We ran r2SCAN+rVV10 on CaGe2P2 (space group R-3m, No. 166) and found that its hull distance is 87 meV/atom, its cohesive energy is 3.99 eV/atom, its density of states at the Fermi energy is 0.07 per eV per atom, its unrenormalised electronic heat capacity coefficient is 0.80 mJ/(mol K²) and its ρ is 4.02 g/cm^3.

We ran r2SCAN on BaBiO2Cl (space group Cmcm) and found that its vibrational entropy at 50 K is 23.5 J/(mol K), its vibrational entropy at 100 K is 62.0 J/(mol K), its vibrational entropy at 200 K is 120.5 J/(mol K), its vibrational entropy at 298 K is 162.5 J/(mol K), its vibrational entropy at 600 K is 243.5 J/(mol K) and its vibrational entropy at 1000 K is 306.0 J/(mol K).

We ran PBEsol+DMFT on PtNi (space group Pmmn, No. 59) (+2% strain along [001], no Poisson relaxation) and found that its linear specific heat coefficient γ is 18.188 mJ/(mol K²). Experiment gives unstrained Pt0.5Ni0.5 (alloy, disordered fcc, Fm-3m) a Sommerfeld coefficient of 12.81 mJ/(mol K²) (polycrystal, disordered, low-temperature specific heat).

When MgSnTeO6 (space group P-31c, No. 163) is calculated with r2SCAN, the vibrational entropy at 50 K is 8.1 J/(mol K), the vibrational entropy at 100 K is 31.5 J/(mol K), the vibrational entropy at 200 K is 91.8 J/(mol K), the vibrational entropy at 298 K is 148.5 J/(mol K), the vibrational entropy at 600 K is 279.0 J/(mol K) and the vibrational entropy at 1000 K is 387.0 J/(mol K).

We ran PBEsol+DMFT on Ti3IrAgIn3 (space group P-6) and found that its linear specific heat coefficient γ is 13.304 mJ/(mol K²).

When CoBr2·2H2O (space group C2/m, No. 12) is calculated with r2SCAN+U+rVV10, the vibrational entropy at 50 K is 29.7 J/(mol K), the vibrational entropy at 100 K is 76.5 J/(mol K), the vibrational entropy at 200 K is 152.1 J/(mol K), the vibrational entropy at 298 K is 207.9 J/(mol K), the vibrational entropy at 600 K is 321.3 J/(mol K) and the vibrational entropy at 1000 K is 414.0 J/(mol K).

We ran r2SCAN on CaLa2Ni4In2 (space group C2/m, No. 12) and found that its hull distance is 93 meV/atom, its cohesive energy is 4.04 eV/atom, its density of states at the Fermi energy is 0.69 per eV per atom, its unrenormalised electronic heat capacity coefficient is 14.67 mJ/(mol K²) and its ρ is 6.81 g/cm^3.

When Pd12Au3In (space group P4/mmm) is calculated with r2SCAN, the hull distance is 7 meV/atom, the cohesive energy is 4.04 eV/atom, the density of states at the Fermi energy is 1.00 per eV per atom, the unrenormalised electronic heat capacity coefficient is 37.8 mJ/(mol K²), the ρ is 13.16 g/cm^3 and the ΔHf (incl. SOC) is -0.174 eV/atom.

When Ru2CuAl (space group P4/mmm, No. 123) is calculated with PBEsol, the lowest zone-centre optic mode frequency (negative when imaginary) is 44.69 cm-1, the mean linear thermal expansivity at 300 K is 8.815 ×10⁻⁶ K⁻¹, the average Grüneisen parameter at 300 K is 2.045, the molar heat capacity at constant pressure and 300 K is 94.20 J/(mol K) and the S at 298.15 K is 113.12 J/(mol K).

We ran r2SCAN on LiB13C2 (space group Imma, No. 74) and found that its vibrational entropy at 50 K is 2 J/(mol K), its vibrational entropy at 100 K is 11 J/(mol K), its vibrational entropy at 200 K is 48 J/(mol K), its vibrational entropy at 298 K is 104 J/(mol K), its vibrational entropy at 600 K is 278 J/(mol K) and its vibrational entropy at 1000 K is 451 J/(mol K).

We ran r2SCAN on ScZr4Rh (space group C2/m, No. 12) and found that its hull distance is 94 meV/atom, its cohesive energy is 5.64 eV/atom, its density of states at the Fermi energy is 0.73 per eV per atom, its unrenormalised electronic heat capacity coefficient is 10.26 mJ/(mol K²) and its ρ is 6.70 g/cm^3.

We ran r2SCAN on Nb2CrMn3 (space group R-3m, No. 166) and found that its cohesive energy is 4.33 eV/atom, its density of states at the Fermi energy is 0.84 per eV per atom, its unrenormalised electronic heat capacity coefficient is 11.94 mJ/(mol K²) and its ρ is 7.87 g/cm^3.

We ran r2SCAN on Sc2Ir5GaB2 (space group P4/mbm, No. 127) and found that its hull distance is 0.0 meV/atom, its cohesive energy is 6.80 eV/atom, its density of states at the Fermi energy is 0.11 per eV per atom, its unrenormalised electronic heat capacity coefficient is 2.7 mJ/(mol K²), its ρ is 14.24 g/cm^3 and its ΔHf (incl. SOC) is -0.892 eV/atom.

When rock-salt SnTe (space group Fm-3m) is calculated with LDA, the mean linear thermal expansivity at 300 K is 17.39 ×10⁻⁶ K⁻¹, the average Grüneisen parameter at 300 K is 2.039, the molar heat capacity at constant pressure and 300 K is 50.74 J/(mol K) and the S at 298.15 K is 98.86 J/(mol K). Measurements on it find a linear thermal expansion coefficient of 21 10⁻⁶/K (cubic, 270 K), a heat capacity of 12.422 cal/(mol K) (298 K) and a standard entropy of 98.7 J/(mol K) (298 K).

When Zr2Cu3Zn4 (space group Fmmm, No. 69) is calculated with r2SCAN, the hull distance is 99 meV/atom, the cohesive energy is 3.39 eV/atom, the density of states at the Fermi energy is 0.57 per eV per atom, the unrenormalised electronic heat capacity coefficient is 12.06 mJ/(mol K²) and the ρ is 7.80 g/cm^3.

When Li4Au2PbGe (space group P-4m2, No. 115) is calculated with r2SCAN, the hull distance is 0.0 meV/atom, the cohesive energy is 2.95 eV/atom, the density of states at the Fermi energy is 0.24 per eV per atom, the unrenormalised electronic heat capacity coefficient is 4.48 mJ/(mol K²), the ρ is 8.84 g/cm^3 and the ΔHf (incl. SOC) is -0.484 eV/atom.

When Ti3OsIr (space group P4mm, No. 99) is calculated with r2SCAN, harmonic, at constant volume, the molar heat capacity at constant volume at 298 K (harmonic, r²SCAN) is 113.5 J/(mol K).

When RhIn2 (space group Fm-3m, No. 225) is calculated with PBEsol, the lowest zone-centre optic mode frequency (negative when imaginary) is 145.2 cm-1, the mean linear thermal expansivity at 300 K is 11.05 ×10⁻⁶ K⁻¹, the average Grüneisen parameter at 300 K is 1.835, the molar heat capacity at constant pressure and 300 K is 74.82 J/(mol K) and the S at 298.15 K is 121.20 J/(mol K).

When Li4Ba2InBi3 (space group P-4m2, No. 115) is calculated with r2SCAN+rVV10, the hull distance is 59 meV/atom, the cohesive energy is 2.88 eV/atom, the density of states at the Fermi energy is 0.35 per eV per atom, the unrenormalised electronic heat capacity coefficient is 8.3 mJ/(mol K²), the ρ is 6.25 g/cm^3 and the ΔHf (incl. SOC) is -0.765 eV/atom.

When KNaPa2S5 (space group I4/mcm, No. 140) is calculated with r2SCAN, the hull distance is 58 meV/atom, the cohesive energy is 5.05 eV/atom, the density of states at the Fermi energy is 0.19 per eV per atom, the unrenormalised electronic heat capacity coefficient is 4.05 mJ/(mol K²), the ρ is 5.16 g/cm^3 and the ΔHf (incl. SOC) is -1.781 eV/atom.

When Mg2Ir3Ge (space group R-3m, No. 166) is calculated with r2SCAN, the hull distance is 75 meV/atom, the cohesive energy is 5.14 eV/atom, the density of states at the Fermi energy is 0.80 per eV per atom, the unrenormalised electronic heat capacity coefficient is 11.28 mJ/(mol K²), the ρ is 12.04 g/cm^3 and the ΔHf (incl. SOC) is -0.360 eV/atom.

When Y3CuO6 (space group P-1, No. 2) is calculated with r2SCAN, the vibrational entropy at 50 K is 13 J/(mol K), the vibrational entropy at 100 K is 46 J/(mol K), the vibrational entropy at 200 K is 127 J/(mol K), the vibrational entropy at 298 K is 198 J/(mol K), the vibrational entropy at 600 K is 350 J/(mol K) and the vibrational entropy at 1000 K is 472 J/(mol K).

We ran PBEsol+DMFT on Ir3Ni4 (space group I4/mmm, No. 139) and found that its linear specific heat coefficient γ is 38.409 mJ/(mol K²).

When Y5Se6 (space group C2/m, No. 12) is calculated with r2SCAN+rVV10, the hull distance is 0.0 meV/atom, the cohesive energy is 5.61 eV/atom, the density of states at the Fermi energy is 0.39 per eV per atom, the unrenormalised electronic heat capacity coefficient is 10.1 mJ/(mol K²) and the ρ is 5.47 g/cm^3.